- RhPt₃Bi₄ (#10): r2SCAN meta-GGA energy above hull (E_hull) 5 meV per atom, cohesive energy of the solid 4.20 eV/atom, Fermi-level density of states 0.44 per eV per atom, unrenormalized Sommerfeld coefficient γ_0 8.32 mJ/(mol K²), ρ_calc 14.04 g/cm^3, SOC-corrected formation energy -0.138 eV/atom
- Ca₂RuGa (#160): r²SCAN+rVV10 energy above hull (E_hull) 93 meV per atom, cohesive energy of the solid 3.75 eV/atom, Fermi-level density of states 0.67 per eV per atom, unrenormalized Sommerfeld coefficient γ_0 6.32 mJ/(mol K²), ρ_calc 3.76 g/cm^3